Calculated properties

We ran r²SCAN on HgRu2Y3 (P4/mmm) and found that its interband ε2 (0.5 eV) is 49, its interband ε2 (0.75 eV) is 23, its interband ε2 (1 eV) is 24, its interband ε2 (1.25 eV) is 18, its interband ε2 (1.5 eV) is 16 and its interband ε2 (2 eV) is 15.
When MgPd2Ag6 (C2/m) is calculated with r²SCAN, the interband ε2 (0.5 eV) is 69, the interband ε2 (0.75 eV) is 33, the interband ε2 (1 eV) is 12, the interband ε2 (1.25 eV) is 6.0, the interband ε2 (1.5 eV) is 4.4 and the interband ε2 (2 eV) is 5.7.